Computed values

## CdTe, cadmium-vacancy-assisted migration of cadmium-site scandium, charge state -1
DFT-r2SCAN results
migration barrier for 3D diffusion: 1.01 eV
highest transition state energy for dopant hopping: 0.78 eV

## monoclinic As$_{2}$P (Cm)
r2SCAN and r2SCAN+rVV10 results
ε$_{inf}$: 12.4
ionic contribution to the dielectric constant: 0.18
n: 3.53
birefringence: 0.625
reflectance R (hν < E$_{g}$): 0.311
electronic part of the polarisability (α$_{el}$): 13.0 Å³ per formula unit